- BaSn<sub>2</sub>VF<sub>8</sub> (space group P-1, #2): r²SCAN+U V local moment 2.27 μ_B
- Ni4Zn (space group I4/m): r²SCAN Ni local moment 0.60 μ_B, Zn local moment -0.03 μ_B
- Rb3UNp2Se6 (space group C2/m): r²SCAN+rVV10 U local moment 2.64 μ_B, Np local moment 3.78 μ_B
- CsCuInP<sub>6</sub>O<sub>18</sub> (space group P-1, #2): r²SCAN Cu local moment 0.76 μ_B
- Ni<sub>2</sub>IrSi (space group P4/mmm, #123): r²SCAN Ni local moment 0.42 μ_B, Ir local moment 0.10 μ_B
- NbMnFeGa (space group F-43m): r²SCAN Nb local moment -0.70 μ_B, Mn local moment 3.42 μ_B, Fe local moment 2.67 μ_B, Ga local moment -0.04 μ_B
- Zn<sub>2</sub>V<sub>3</sub>O<sub>8</sub> (space group P6<sub>3</sub>mc, #186): r²SCAN+U V local moment 0.81 μ_B
- Be$_2$AgCl$_6$ (space group No. 15): r²SCAN Ag local moment 0.34 μ_B
- Cu<sub>2</sub>Mn<sub>3</sub>O<sub>8</sub> (space group C2/m, #12): r²SCAN+U Cu local moment -0.69 μ_B
- MoCl<sub>5</sub> (space group P-1, #2): r²SCAN+U+rVV10 Mo local moment 0.77 μ_B
- NaTl<sub>4</sub>Np<sub>3</sub>S<sub>8</sub> (space group R-3m, #166): r²SCAN+rVV10 Np local moment 3.20 μ_B
- Tl<sub>2</sub>InNpI<sub>6</sub> (space group R3, #146): r²SCAN+rVV10 Np local moment 3.85 μ_B